Calculated properties

Q: What does r²SCAN give for cubic Ba3Zn5In2O11 [No. 216] (absolute temperature 300 K)?
A: The median heat-carrier MFP is 73 nm, the median speed of heat-carrying phonons is 2.4 km/s and the median lifetime of heat-carrying phonons is 19 ps.

Q: What does r²SCAN give for tetragonal BeCdGe2P4 [No. 82] (absolute temperature 300 K)?
A: The median heat-carrier MFP is 400 nm, the median speed of heat-carrying phonons is 2.9 km/s and the median lifetime of heat-carrying phonons is 110 ps.